{"formula": "KNaCd3O4", "sg": "Cm", "xc": "r²SCAN", "conventional cell volume (Z = 2) [Å³]": 300.8}
{"formula": "Ce2FeRu3", "sg": "No. 166", "xc": "r²SCAN", "conventional cell volume (hexagonal axes) [Å³]": 315.0, "number of atoms in the cell": 18}
{"formula": "AuAlNBr", "sg": "R3m", "xc": "vdW-DF-cx", "volume of the unit cell (hexagonal axes, 12 atoms) [Å³]": 240.4, "volume per atom [Å³]": 20.03}
{"formula": "YGaPSb", "sg": "Pmm2", "xc": "PBEsol", "conventional cell volume (4 atoms) [Å³]": 115.3}